DFT results

Crystal  Space group  Method  Largest component of the Pockels tensor [pm/V]  Maximum electro-optic figure of merit n³r [pm/V]  Largest n³r divided by the dielectric constant along the field [pm/V]
La₄O₄SeS₂  Amm2  DFT (r2SCAN)  2.48  46.0  3.66
HgZn₃Se₄  Pmn2₁  r2SCAN and r2SCAN+rVV10  4.83  94.9  8.11
Mg₃Si₄O₁₀(O₂)  Cc  r2SCAN and r2SCAN+rVV10  0.02  0.08  0.02
melilite-type Ca₂BeSi₂O₇  -  DFT (r2SCAN)  0.06  0.27  0.03
CaZn7O8  P3m1  DFT (r2SCAN)  3.65  30.8  3.30
Zr₃Pd₄Sb₄  I-42m  DFT (r2SCAN)  1.14  80.8  4.04
Li₂VO₂(PO₄)  Pna2₁  DFT (r2SCAN)  2.84  17.3  2.08
B₂S₂O₉  C2  r2SCAN and r2SCAN+rVV10  0.90  3.61  0.83
Al₅As₂PSe₃  Pmm2  DFT (r2SCAN)  1.51  25.3  2.71
Be₂Si₂AsP₃  C2  DFT (r2SCAN)  0.95  25.6  2.54
BiAlTeO₆  P312  DFT (r2SCAN)  2.48  22.9  1.15
Pr₄NS₃Cl₃  P6₃mc  DFT (r2SCAN)  4.56  60.2  3.52
BaSrY₄O₈  Pmc2₁  DFT (r2SCAN)  0.59  4.47  0.21
CaLaAlO4  I4mm  DFT (r2SCAN)  2.53  20.5  1.10
Pb₂ZrTiO₆  Cm  DFT (r2SCAN)  30.2  404  7.34
Sr₃La₄O₉  Cc  DFT (r2SCAN)  3.96  34.2  1.27
Sn₂SeS  Pmn2₁  r2SCAN and r2SCAN+rVV10  3.93  195  7.19